Simulation summary

r²SCAN run on BaAgGe (barium silver germanide) in Pmma finished: reflectance (450 nm) = 45 %, reflectance (550 nm) = 40 %, reflectance (633 nm) = 35 %, reflectance (650 nm) = 35 %
rVV10 run on SO3 in P21/c, +0.75% equibiaxial strain in (001) finished: lowest optical phonon at the zone centre (negative if imaginary) = 46.18 cm⁻¹
r²SCAN run on Li6LaAs3 (lithium lanthanum arsenide) in P63mc, (11-22) slab finished: surface energy = 0.80 J/m2
HISS run on Mn-Ga-Sn compound MnGaSn in I4mm, +0.5% equibiaxial strain in (001) finished: volume = 20.5 Å³/atom
HSE06 run on Sr2InTaO6 in P21/c, Li on Sr's site finished: transition level above valence band (+1/-1) = 0.94 eV, transition level below conduction band (+1/-1) = 4.91 eV
GGA-PBEsol run on KNaZn3O4 in Cm, +1.5% biaxial strain in the (001) plane (remark: doubtful) finished: hole mass (harmonic mean over directions) = 1.060 m_e
r2SCAN with HSE06's shift run on (SiO2)0.702(Al2O3)0.17(ZrO2)0.129 glass (remark: a learned potential made the glass) finished: calculated Tauc gap = 5.727 eV, refractive index at 633 nm = 1.605
r2SCAN+rVV10 run on Cs3SmEr2Se6 (cesium samarium erbium selenide) in C2/m (remark: 4f levels left out) finished: energy above hull = 2 meV/atom, density = 5.90 g/cm³
r²SCAN run on WGaP (tungsten gallium phosphide) in C2 finished: density of states within about 0.2 eV of the Fermi level = 0.269 states/eV per atom
r2SCAN+rVV10 run on CaY2Te4 (calcium yttrium telluride) in P2/m, 300 K finished: lattice thermal conductivity (a) = 3.8 W/(m K), lattice thermal conductivity (b) = 4.7 W/(m K), lattice thermal conductivity (c) = 2.8 W/(m K)
GGA-PBEsol run on U-Ir compound UIr in P21/c, +1.5% [010] uniaxial strain finished: longest distance from U to its first shell of neighbours = 3.011 Å, mean transverse strain = -0.511 %
GGA-PBEsol run on La-Au compound LaAu4 in I4/mmm (remark: without LO-TO splitting) finished: top optical phonon = 176 cm-1